GaZn2Rh3 (#123) was studied in r2SCAN meta-GGA, where its interband contribution to ε_2 at 0.5 eV equals 29, its interband contribution to ε_2 at 0.75 eV equals 14, its interband contribution to ε_2 at 1 eV equals 14, its interband contribution to ε_2 at 1.25 eV equals 13, its interband contribution to ε_2 at 1.5 eV equals 12 and its interband contribution to ε_2 at 2 eV equals 15. Within r2SCAN meta-GGA, Sc4SbS3 (#194) is found to have an interband contribution to ε_2 at 3 eV of 5.1 and an interband contribution to ε_2 at 5 eV of 6.1. 4H-Cu was studied in r2SCAN meta-GGA, where its interband contribution to ε_2 at 0.5 eV equals 3.0, its interband contribution to ε_2 at 0.75 eV equals 2.0, its interband contribution to ε_2 at 1 eV equals 2.2, its interband contribution to ε_2 at 1.25 eV equals 2.7, its interband contribution to ε_2 at 1.5 eV equals 12 and its interband contribution to ε_2 at 2 eV equals 12. Within r2SCAN meta-GGA, Ba3Ca3Ag4 (Amm2) is found to have an interband contribution to ε_2 at 3 eV of 4.7 and an interband contribution to ε_2 at 5 eV of 3.0. Within r2SCAN meta-GGA, GaPt2MgBa (#119) is found to have an interband contribution to ε_2 at 0.5 eV of 42, an interband contribution to ε_2 at 0.75 eV of 38, an interband contribution to ε_2 at 1 eV of 36, an interband contribution to ε_2 at 1.25 eV of 27, an interband contribution to ε_2 at 1.5 eV of 21 and an interband contribution to ε_2 at 2 eV of 12. Be3Pt4Ta (#123) was studied in r2SCAN meta-GGA, where its interband contribution to ε_2 at 3 eV equals 14 and its interband contribution to ε_2 at 5 eV equals 8.5. GaIrLaN (#129) was studied in r2SCAN meta-GGA, where its interband contribution to ε_2 at 3 eV equals 9.2 and its interband contribution to ε_2 at 5 eV equals 7.7. RhZrSi (#62) was studied in r2SCAN meta-GGA, where its interband contribution to ε_2 at 3 eV equals 16 and its interband contribution to ε_2 at 5 eV equals 9.7. Al6CuNi5 (#65) was studied in r2SCAN meta-GGA, where its interband contribution to ε_2 at 0.5 eV equals 40, its interband contribution to ε_2 at 0.75 eV equals 14, its interband contribution to ε_2 at 1 eV equals 6.8, its interband contribution to ε_2 at 1.25 eV equals 4.0, its interband contribution to ε_2 at 1.5 eV equals 3.2 and its interband contribution to ε_2 at 2 eV equals 6.9. Within r2SCAN meta-GGA, L10 HgPt is found to have an interband contribution to ε_2 at 3 eV of 11 and an interband contribution to ε_2 at 5 eV of 9.5. Within r2SCAN+rVV10, BiSnBa (#63) is found to have an interband contribution to ε_2 at 3 eV of 13 and an interband contribution to ε_2 at 5 eV of 5.0. PdW3Ta4 (#47) was studied in r2SCAN meta-GGA, where its interband contribution to ε_2 at 3 eV equals 16 and its interband contribution to ε_2 at 5 eV equals 16. Within r2SCAN meta-GGA, Zn4Ni (#87) is found to have an interband contribution to ε_2 at 3 eV of 16 and an interband contribution to ε_2 at 5 eV of 6.3. AgPd6Sc5 (#71) was studied in r2SCAN meta-GGA, where its interband contribution to ε_2 at 3 eV equals 7.0 and its interband contribution to ε_2 at 5 eV equals 14. Within r2SCAN meta-GGA, Co6FeTi (#123) is found to have an interband contribution to ε_2 at 3 eV of 18 and an interband contribution to ε_2 at 5 eV of 5.7. InNb3Ta2 (#123) was studied in r2SCAN meta-GGA, where its interband contribution to ε_2 at 3 eV equals 14 and its interband contribution to ε_2 at 5 eV equals 15. Within r2SCAN meta-GGA, Ti5Ru4Au (P4/mmm) is found to have an interband contribution to ε_2 at 0.5 eV of 64, an interband contribution to ε_2 at 0.75 eV of 35, an interband contribution to ε_2 at 1 eV of 26, an interband contribution to ε_2 at 1.25 eV of 28, an interband contribution to ε_2 at 1.5 eV of 23 and an interband contribution to ε_2 at 2 eV of 30. Ba2Rh2Ga3 (C2/m) was studied in r2SCAN meta-GGA, where its interband contribution to ε_2 at 0.5 eV equals 57, its interband contribution to ε_2 at 0.75 eV equals 49, its interband contribution to ε_2 at 1 eV equals 33, its interband contribution to ε_2 at 1.25 eV equals 20, its interband contribution to ε_2 at 1.5 eV equals 18 and its interband contribution to ε_2 at 2 eV equals 14. Ga5Cu2Y (#71) was studied in r2SCAN meta-GGA, where its interband contribution to ε_2 at 0.5 eV equals 60, its interband contribution to ε_2 at 0.75 eV equals 47, its interband contribution to ε_2 at 1 eV equals 51, its interband contribution to ε_2 at 1.25 eV equals 47, its interband contribution to ε_2 at 1.5 eV equals 43 and its interband contribution to ε_2 at 2 eV equals 40. SnZn2Au4Ca (#166) was studied in r2SCAN meta-GGA, where its interband contribution to ε_2 at 3 eV equals 6.9 and its interband contribution to ε_2 at 5 eV equals 3.2. Within r2SCAN+rVV10, BaLiTe2 (#129) is found to have an interband contribution to ε_2 at 0.5 eV of 0.21, an interband contribution to ε_2 at 0.75 eV of 0.09, an interband contribution to ε_2 at 1 eV of 0.11, an interband contribution to ε_2 at 1.25 eV of 0.37, an interband contribution to ε_2 at 1.5 eV of 0.51 and an interband contribution to ε_2 at 2 eV of 0.69. Mn4Ta3Ti (#123) was studied in r2SCAN meta-GGA, where its interband contribution to ε_2 at 3 eV equals 30 and its interband contribution to ε_2 at 5 eV equals 17. Within r2SCAN+rVV10, Bi3Au2Ba2 (#12) is found to have an interband contribution to ε_2 at 3 eV of 13 and an interband contribution to ε_2 at 5 eV of 6.7. MgDy2Si2 (#127) was studied in r2SCAN meta-GGA, where its interband contribution to ε_2 at 0.5 eV equals 20, its interband contribution to ε_2 at 0.75 eV equals 20, its interband contribution to ε_2 at 1 eV equals 16, its interband contribution to ε_2 at 1.25 eV equals 15, its interband contribution to ε_2 at 1.5 eV equals 16 and its interband contribution to ε_2 at 2 eV equals 17.